DFT results

Calculations on orthorhombic RbAuS₂ in Pmmm with r²SCAN yield a conventional cell volume of 113.0 Å³ and a number of formula units Z of 1. With r2SCAN+rVV10, we obtain for rhombohedral Ta₅Si₂C₇ in R3m a conventional cell volume (hexagonal axes) of 503.2 Å³ and a number of atoms in the cell of 42. Calculations on trigonal SrMg₂Bi₂ in P-3m1 with r²SCAN yield a conventional cell volume of 160.5 Å³ and a number of formula units Z of 1. With r2SCANh, we obtain for rhombohedral La₃BiO₆ in R-3 a conventional cell volume (hexagonal axes, Z = 6) of 1082 Å³.